Computed values

At the PBEsol+DMFT at 600 K with a fixed double counting, paramagnetic level, CoRh₂Zn (No. 225) (double counting: fixed, kelvin: 600) shows a DMFT gap in the paramagnetic phase of 0.0 eV, a max. long-lived local moment mz (DMFT, PM phase) of 1.9 μ_B and a largest instantaneous local magnetic moment along one axis from DMFT of 2.08 μ_B.

According to PBEsol+DMFT at 600 K with a fixed double counting, paramagnetic, Co₂NiAl₂ (No. 139) (double counting: fixed, kelvin: 600) has a DMFT gap in the paramagnetic phase of 0.0 eV, a DMFT mass renormalization of 2.5, a Sommerfeld coefficient γ per formula unit from DMFT of 52.5 mJ/(mol K²), a max. long-lived local moment mz (DMFT, PM phase) of 0.7 μ_B and a largest instantaneous local magnetic moment along one axis from DMFT of 1.53 μ_B.

At the PBEsol+DMFT at 600 K with a fixed double counting, paramagnetic level, Heusler Co₂TiGe (double counting: fixed, kelvin: 600) shows a DMFT gap in the paramagnetic phase of 0.0 eV, a DMFT mass renormalization of 1.9, a Sommerfeld coefficient γ per formula unit from DMFT of 25.3 mJ/(mol K²), a max. long-lived local moment mz (DMFT, PM phase) of 0.5 μ_B and a largest instantaneous local magnetic moment along one axis from DMFT of 1.57 μ_B.

According to PBEsol+DMFT at 600 K with a fixed double counting, paramagnetic, CaLaNi₂Sb₂ (No. 194) has a DMFT gap in the paramagnetic phase of 0.0 eV, a DMFT mass renormalization of 1.3, a Sommerfeld coefficient γ per formula unit from DMFT of 8.3 mJ/(mol K²), a largest instantaneous local magnetic moment along one axis from DMFT of 0.94 μ_B and a max. long-lived local moment mz (DMFT, PM phase) of 0.1 μ_B.

At the PBEsol+DMFT at 600 K with a fixed double counting, paramagnetic level, CoTi₂S₄ (No. 227) (double counting: fixed, kelvin: 600) shows a DMFT gap in the paramagnetic phase of 0.0 eV, a DMFT mass renormalization of 3.0, a Sommerfeld coefficient γ per formula unit from DMFT of 64.2 mJ/(mol K²), a max. long-lived local moment mz (DMFT, PM phase) of 1.3 μ_B and a largest instantaneous local magnetic moment along one axis from DMFT of 1.77 μ_B.

According to PBEsol+DMFT at 600 K with a fixed double counting, paramagnetic, alpha″-Fe₈N (double counting: fixed, kelvin: 600) has a DMFT gap in the paramagnetic phase of 0.0 eV, a max. long-lived local moment mz (DMFT, PM phase) of 2.5 μ_B and a largest instantaneous local magnetic moment along one axis from DMFT of 2.74 μ_B.

According to PBEsol+DMFT at 600 K with a fixed double counting, paramagnetic, YCo₅ (No. 191) (double counting: fixed, kelvin: 600) has a DMFT gap in the paramagnetic phase of 0.0 eV, a DMFT mass renormalization of 2.2, a Sommerfeld coefficient γ per formula unit from DMFT of 88.0 mJ/(mol K²), a max. long-lived local moment mz (DMFT, PM phase) of 0.8 μ_B and a largest instantaneous local magnetic moment along one axis from DMFT of 1.58 μ_B.

According to PBEsol+DMFT at 600 K with a fixed double counting, paramagnetic, KNi₂TeSe (No. 107) (double counting: fixed, kelvin: 600) has a DMFT gap in the paramagnetic phase of 0.0 eV, a DMFT mass renormalization of 1.9, a Sommerfeld coefficient γ per formula unit from DMFT of 27.1 mJ/(mol K²), a max. long-lived local moment mz (DMFT, PM phase) of 0.3 μ_B and a largest instantaneous local magnetic moment along one axis from DMFT of 1.04 μ_B.